Calculated properties

DFT-r2SCAN run on RhPdZn2 intermetallic (space group Fm-3m, No. 225) finished: occupation n_4d per Rh atom = 8.8, DOS-weighted average of E − EF over occupied Rh 4d states = -1.88 eV, occupation n_4d per Pd atom = 9.5, DOS-weighted average of E − EF over occupied Pd 4d states = -3.07 eV, occupation n_3d per Zn atom = 10, DOS-weighted average of E − EF over occupied Zn 3d states = -6.97 eV
DFT-PBEsol run on manganese cobalt silicide (Mn3CoSi) (space group P213, No. 198), (001) facet, film thickness 6.0 Å (remark: doubtful: the cells may be in different spin or electronic states, so their differences needn't come from the stated change) finished: work function φ = 4.26 eV
r2SCAN+rVV10 run on amorphous Ge49S37Se14 (remark: a learned potential made the glass) finished: ρ = 3.964 g/cm^3, Young's modulus = 32.613 GPa, average coordination number Z = 2.967, average nearest-neighbor bond length = 2.399 Å, formation energy E_f = -0.156 eV atom⁻¹
DFT-HSE06 run on dysprosium gallium oxide (Dy3GaO6) (space group Cmc21, No. 36) (remark: 4f levels left out) finished: computed Eg^dir = 5.47 eV
N12 run on Pt7Au intermetallic (space group Fm-3m, No. 225) finished: lowest zone-center optical phonon frequency (negative if imaginary) = 79.34 cm^-1
DFT-r2SCAN run on ordered Mg0.8Hg0.2Te (space group R-3m, No. 166), pressurized to 1 GPa finished: volume = 26.4 Å3/atom
DFT-r2SCAN run on Hf2CoAl8 (space group P4/mmm) finished: resistivity × MFP, worst axis = 51.1 ×10⁻¹⁶ Ω m²
r2SCAN+rVV10 with HSE06 band edges run on tetragonal In(101)/cubic HgF2(111) Schottky contact (remark: this method failed a lab check: a barrier's change between two metals on one substrate) finished: ΦBn = -0.240 eV, ΦBp = 2.73 eV